{"formula": "francium potassium thulium chloride Fr2KTmCl6", "sg": "Fm-3m", "xc": "r²SCAN+rVV10", "remark": "4f levels left out", "ΔE_hull [meV/atom]": 0.0, "ρ [g cm⁻³]": 4.29, "formation energy with SOC [eV per atom]": -2.533}